{"formula": "Rh(111) bonded to thortveitite-structured Sc2Si2O7(111)", "xc": "r2SCAN+rVV10 with HSE06 band edges", "electron barrier height [eV]": 2.79}
{"formula": "Rb3ScB2O6", "sg": "P-3m1, trigonal", "xc": "r²SCAN", "rubidium 4p occupation number per atom": 5.9, "Rb 4p-band center vs. VBM (occupied states) [eV]": -10.05, "scandium 3d occupation number per atom": 1.2, "Sc 3d-band center vs. VBM (occupied states) [eV]": -3.33, "boron 2p occupation number per atom": 1.1, "B 2p-band center vs. VBM (occupied states) [eV]": -4.32}
{"formula": "Zn2AuSr6", "sg": "C2/m, monoclinic", "xc": "r²SCAN", "magnetic moment per atom [μ_B/atom]": 0.00}
{"formula": "Ga2SrP2", "sg": "P6_3/mmc, hexagonal", "xc": "r²SCAN", "cell volume per atom [A^3/atom]": 22.4}